Computed values

crystal & symmetry & case & functional & remark & result \\
\hline
Ag$_2$Cl$_8$CsIr & P-1, #2 & - & r2SCAN+rVV10 & - & N(E$_F$) 0.41 per eV per atom \\
tetragonal CaCl$_2$ & - & p-type conduction & r2SCAN+SOC & - & maximum power factor divided by relaxation time at 300 K 5.6 ×10¹⁰ W/(m K² s); maximum power factor divided by relaxation time at 600 K 18 ×10¹⁰ W/(m K² s); maximum power factor divided by relaxation time at 900 K 30 ×10¹⁰ W/(m K² s) \\
YScO$_3$ & Imma & - & QSGW & - & theoretical direct band gap 6.542 eV \\
Li$_3$SbS$_4$ & I$\bar{4}$2m & - & DFT-r2SCAN & - & bulk modulus B 32 GPa \\
MoTe2O7 & P21/c & at 300 K & DFT-r2SCAN & - & lattice component of thermal conductivity (κ$_l$) 1.5 W/(m K); lattice thermal conductivity κ$_l$ in the absence of isotopic disorder 1.5 W/(m K); polycrystalline lattice thermal conductivity (100 nm grain size) 1.3 W/(m K); phonon thermal diffusivity 0.74 mm²/s; constant-volume volumetric heat capacity ρc_v 2.08 MJ/(m³ K); heat-capacity-weighted anharmonic linewidth (% of frequency) 3.0 \\
Y$_5$Cu$_2$In & I4/mcm & - & DFT-r2SCAN & - & formation energy from the elements -0.3 eV per atom \\
Hf$_3$Rh$_4$ & R$\bar{3}$ & - & DFT-r2SCAN & - & mean Bader charge on hafnium atoms 1.69 e; mean Bader charge on rhodium atoms -1.27 e \\
SrDy$_2$O$_4$ & Pnma & - & DFT-r2SCAN & 4f levels left out & bandgap pressure coefficient α$_P$ -6.2 meV/GPa; theoretical band gap volume deformation potential 0.73 eV; theoretical rate of change of the minimum vertical gap with the natural logarithm of volume 0.73 eV; incompressibility K 118 GPa \\
Ba$_3$As$_4$P & Pnma & - & r2SCAN+rVV10 & - & Ba-5d N(E$_F$) per eV per Ba atom 0.041; As-4s N(E$_F$) per eV per As atom 0.006; As-4p N(E$_F$) per eV per As atom 0.11; P-3p N(E$_F$) per eV per P atom 0.12 \\
HgGeS & P3m1 & - & r2SCAN+SOC & The undoped crystal's own electrons and holes change the coefficient by 10 μV/K or more up to 10¹⁸ per cm³ at 600 K and up to 10¹⁹ at 900 K, and the second set's often at heavier doping and lower temperature too. Those values hang on the gap, and on giving electrons and holes the same relaxation time. r2SCAN usually makes a gap too narrow. HSE06 gives these bands a gap of 0.94 eV & n$_i$(600 K) 6.4e+16 per cm³; n$_i$(900 K) 1.3e+18 per cm³ \\
HfVBr$_6$ & P$\bar{3}$1m & neutral hafnium interstitial (Hf$_{\mathrm{i}}$), 24-atom cell, from the pure elements & vdW-DF-C09 & - & ΔE$_f$ 1.4 eV \\
Ba$_3$Tm$_2$ReO$_9$ & P$\bar{3}$m1 & - & DFT-r2SCAN & - & 2p orbital population per O atom (occupied states) 5.0; centroid of the occupied O 2p PDOS (E$_F$ = 0) -3.89 eV \\
BiRuO$_4$ & C2/c & (110) slab, O termination above Bi, from the bulk band edges & DFT-r2SCAN & - & VBM depth below vacuum 5.4 eV \\
Fe4Pd4Pt & I4/mmm & - & DFT-HSE06 & - & theoretical band gap E$_g$ 0.0 eV \\
AgZn$_2$InTe$_4$ & I$\bar{4}$2m & magnesium substitutional on indium (MgIn) & r2SCAN+rVV10 with HSE06 band edges & - & E(0/-1) - E$_{VBM}$ 0.05 eV; E$_{CBM}$ - E(0/-1) 1.48 eV \\
Ra2LuSbO6 & Fm-3m & neutral O vacancy, 30-atom cell & DFT-HSE06 & - & theoretical largest energy gap near the Fermi level 2.630 eV; theoretical gap between the highest occupied and lowest unoccupied levels 2.630 eV \\